DFT results

When CeMg2P2 [P-3m1] is calculated with DFT (r2SCAN), the ΔE_hull is 4 meV atom⁻¹, the cohesive energy E_c is 3.95 eV/atom, the density of states at the Fermi level is 0.40 per eV per atom, the band-structure Sommerfeld coefficient γ_band is 4.75 mJ/(mol K²) and the density is 3.80 g/cm^3. When HfAg5 [C2/m] is calculated with DFT (r2SCAN), the ΔE_hull is 107 meV atom⁻¹, the cohesive energy E_c is 3.38 eV/atom, the density of states at the Fermi level is 0.46 per eV per atom, the band-structure Sommerfeld coefficient γ_band is 6.48 mJ/(mol K²), the density is 11.09 g/cm^3 and the formation enthalpy with spin-orbit coupling is 0.069 eV/atom. When orthorhombic YRuIr [Imma] (-1.5% biaxial strain in the (001) plane) is calculated with PBEsol+DMFT, the Sommerfeld constant is 8.694 mJ/(mol K²). When orthorhombic Ta3MoSi2 [Fmm2] is calculated with PBEsol+DMFT, the Sommerfeld constant is 12.348 mJ/(mol K²). When Co4Al3Ge [Pmmm] is calculated with PBEsol+DMFT, the Sommerfeld constant is 31.000 mJ/(mol K²). When cubic La3Ga5O12 [Ia-3d] is calculated with r2SCAN, quasi-harmonic to first order, at constant pressure, with the electrons' part, if any, the C_p(300 K) from r2SCAN is 396 J/(mol K). When tetragonal BaLa4Au5 [P4/mmm] is calculated with DFT (r2SCAN), the ΔE_hull is 56 meV atom⁻¹, the cohesive energy E_c is 4.31 eV/atom, the density of states at the Fermi level is 0.75 per eV per atom, the band-structure Sommerfeld coefficient γ_band is 17.8 mJ/(mol K²), the density is 10.02 g/cm^3 and the formation enthalpy with spin-orbit coupling is -0.837 eV/atom. When trigonal AgNiFeF6 [P-31c] is calculated with r2SCAN+U, the C_V,m at 50 K is 46.8 J/(mol K), the C_V,m at 100 K is 99.0 J/(mol K), the C_V,m at 200 K is 163.8 J/(mol K), the C_V,m at 298 K is 191.7 J/(mol K), the C_V,m at 600 K is 215.1 J/(mol K) and the C_V,m at 1000 K is 221.4 J/(mol K). We ran a learned potential, quasi-harmonic to first order, at constant pressure, without any electrons' part, on a structure that the potential relaxed and DFT didn't on tetragonal Y2GeS [I4_1/amd] and found that its constant-pressure heat capacity at 300 K from a machine-learning potential is 94.8 J/(mol K). When tetragonal RuBi4I2 [I4/m] is calculated with r2SCAN+rVV10, the phonon contribution to the entropy (T = 50 K) is 88.2 J/(mol K), the phonon contribution to the entropy (T = 100 K) is 177.8 J/(mol K), the phonon contribution to the entropy (T = 200 K) is 287.7 J/(mol K), the phonon contribution to the entropy (T = 298 K) is 354.9 J/(mol K), the phonon contribution to the entropy (T = 600 K) is 476.0 J/(mol K) and the phonon contribution to the entropy (T = 1000 K) is 564.9 J/(mol K). We ran r2SCAN+rVV10 on hexagonal La2Au3As3 [P6_3/mcm] and found that its ΔE_hull is 108 meV atom⁻¹, its cohesive energy E_c is 4.46 eV/atom, its density of states at the Fermi level is 0.05 per eV per atom, its band-structure Sommerfeld coefficient γ_band is 0.96 mJ/(mol K²), its density is 8.90 g/cm^3 and its formation enthalpy with spin-orbit coupling is -0.832 eV/atom. We ran DFT (r2SCAN) on TiCo8 [I4/mmm] and found that its ΔE_hull is 43 meV atom⁻¹, its cohesive energy E_c is 4.77 eV/atom, its density of states at the Fermi level is 0.69 per eV per atom, its band-structure Sommerfeld coefficient γ_band is 14.49 mJ/(mol K²) and its density is 8.51 g/cm^3. We ran PBEsol+DMFT on hexagonal ordered Ta1.5Nb0.5CN [P-6m2] and found that its Sommerfeld constant is 5.184 mJ/(mol K²). We ran r2SCAN, harmonic, at constant volume on rhombohedral LuCuO2 [R-3m] and found that its molar heat capacity at constant volume at 298 K (harmonic, r²SCAN) is 81.2 J/(mol K). When monoclinic AuTa2Se6 [C2/m] is calculated with r2SCAN+rVV10, the ΔE_hull is 19 meV atom⁻¹, the cohesive energy E_c is 4.74 eV/atom, the density of states at the Fermi level is 0.31 per eV per atom, the band-structure Sommerfeld coefficient γ_band is 6.57 mJ/(mol K²), the density is 8.37 g/cm^3 and the formation enthalpy with spin-orbit coupling is -0.658 eV/atom. We ran DFT (r2SCAN) on α-Mg2V2O7 [P21/c] and found that its phonon contribution to the entropy (T = 50 K) is 7 J/(mol K), its phonon contribution to the entropy (T = 100 K) is 34 J/(mol K), its phonon contribution to the entropy (T = 200 K) is 110 J/(mol K), its phonon contribution to the entropy (T = 298 K) is 179 J/(mol K), its phonon contribution to the entropy (T = 600 K) is 336 J/(mol K) and its phonon contribution to the entropy (T = 1000 K) is 466 J/(mol K). When Mg2V2O7 (phase not stated) is measured, the standard entropy is 200.41 J/(mol K). We ran DFT (r2SCAN) on hexagonal CaPdAl9 [P6_3/mmc] and found that its ΔE_hull is 40 meV atom⁻¹, its cohesive energy E_c is 3.77 eV/atom, its density of states at the Fermi level is 0.31 per eV per atom, its band-structure Sommerfeld coefficient γ_band is 8.0 mJ/(mol K²) and its density is 3.21 g/cm^3. We ran PBEsol+DMFT on cubic perovskite BaMoO3 (+2.4% biaxial strain in the (001) plane) and found that its Sommerfeld constant is 9.775 mJ/(mol K²). We ran DFT (r2SCAN) on tetragonal TiPd4Al5 [P4/mmm] and found that its C_V,m at 50 K is 60 J/(mol K), its C_V,m at 100 K is 137 J/(mol K), its C_V,m at 200 K is 207 J/(mol K), its C_V,m at 298 K is 229 J/(mol K), its C_V,m at 600 K is 244 J/(mol K) and its C_V,m at 1000 K is 247 J/(mol K). We ran r2SCAN+rVV10 on rock-salt PbTe and found that its C_V,m at 50 K is 36.0 J/(mol K), its C_V,m at 100 K is 45.6 J/(mol K), its C_V,m at 200 K is 48.8 J/(mol K), its C_V,m at 298 K is 49.4 J/(mol K), its C_V,m at 600 K is 49.8 J/(mol K) and its C_V,m at 1000 K is 49.8 J/(mol K). When PbTe (Fm-3m) is measured, the heat capacity is 50.6 J/(mol K) (single crystal). When Pd2PtAl [P4/mmm] is calculated with PBEsol+DMFT, the Sommerfeld constant is 5.468 mJ/(mol K²). We ran DFT (r2SCAN) on CuScW2O8 [P-1] and found that its C_V,m at 50 K is 43 J/(mol K), its C_V,m at 100 K is 100 J/(mol K), its C_V,m at 200 K is 180 J/(mol K), its C_V,m at 298 K is 223 J/(mol K), its C_V,m at 600 K is 274 J/(mol K) and its C_V,m at 1000 K is 289 J/(mol K). We ran DFT (r2SCAN) on rhombohedral V3MnRu4 [R-3m] and found that its ΔE_hull is 0.0 meV atom⁻¹, its cohesive energy E_c is 5.64 eV/atom, its density of states at the Fermi level is 0.56 per eV per atom, its band-structure Sommerfeld coefficient γ_band is 10.64 mJ/(mol K²) and its density is 9.47 g/cm^3. When LaRuFeP2 [I-4m2] is calculated with PBEsol+DMFT, the Sommerfeld constant is 7.710 mJ/(mol K²).